Calculated properties

According to r²SCAN, perovskite VPrO3 has a cell volume V (20 atoms) of 239.0 Å³.
According to r²SCAN+U, monoclinic NpTl3I2Br6 in C2/m has a cell volume V (24 atoms) of 977.3 Å³.
According to r²SCAN, tetragonal In8CuAuNi2 in P422 has a cell volume V of 234.5 Å³ and a number of atoms in the cell of 12.
At the HSE06 level, monoclinic HgAg2SiSeS3 in Cm shows a cell volume V of 374.2 Å³ and a number of formula units Z of 2.
At the PBEsol level, monoclinic ordered InAs0.2Sb0.8 in Cm shows a cell volume V (20 atoms) of 665.4 Å³.
According to PBEsol, monoclinic LaBrClI in Pm has a cell volume V of 245.8 Å³ and a number of formula units Z of 2.
At the PBE level, Ca2ScTaO6 in Amm2 shows a cell volume V (20 atoms) of 269.2 Å³.
At the r²SCAN level, rhombohedral CsMgN9 in R-3m shows a cell volume V (hexagonal axes) of 593.7 Å³, a number of formula units Z of 3 and a volume per atom of 17.99 Å³.
At the HSE06 level, Ag2MnZrSe4 in Fmm2 shows a cell volume V (Z = 4) of 880.7 Å³.
According to r²SCAN+D4, hexagonal Cd3AsSe4Br in P63mc has a cell volume V (18 atoms) of 497.5 Å³.
At the PET-MAD-S 1.6 (machine-learned potential) level, orthorhombic ordered AgSn0.5Si0.5Te2 in Ama2 shows a cell volume V (32 atoms) of 1079 Å³ and a volume per atom of 33.72 Å³.
At the r²SCAN level, tetragonal RhSc2Si2 in P4/mbm shows a cell volume V of 165.6 Å³ and a number of formula units Z of 2.
At the PBEsol level, monoclinic AuPdO2 in P2/m shows a cell volume V of 54.13 Å³ and a number of formula units Z of 1.
At the HISS level, monoclinic ordered Ga0.5Sc0.5N in C2/m shows a cell volume V (24 atoms) of 246.4 Å³.
According to PBEsol+D3, monoclinic ZnCd2MgTe4 in Cm has a cell volume V of 498.8 Å³ and a number of formula units Z of 2.
At the r²SCAN+rVV10 level, Mn4Se3Br2 in P-3m1 shows a cell volume V (Z = 1) of 216.9 Å³.
At the HSE06 level, hexagonal BaSi2 (barium silicide) in P6/mmm shows a cell volume V (Z = 1) of 74.11 Å³.
At the r²SCAN level, triclinic Al2Ga2In2P3Sb2As in P1 shows a cell volume V of 302.7 Å³ and a number of formula units Z of 1.
According to PBEsol, orthorhombic Zn2MgTe3 in Cmc21 has a cell volume V (Z = 4) of 711.0 Å³ and a volume per atom of 29.62 Å³.
At the r²SCAN+rVV10 level, Ag2RhSiSe5 in P21/m shows a cell volume V (36 atoms) of 842.0 Å³.
According to r²SCAN, W3Mo6Mn2Cr in Imm2 has a cell volume V (Z = 2) of 348.8 Å³.
At the r²SCAN+rVV10 level, Ba6GeP2 in C2/m shows a cell volume V (18 atoms) of 842.0 Å³.
At the r²SCAN level, orthorhombic AlTiB4 in Immm shows a cell volume V of 101.9 Å³ and a number of formula units Z of 2.
At the r²SCAN level, VAu2N in P3m1 shows a cell volume V of 263.8 Å³ and a number of atoms in the cell of 20.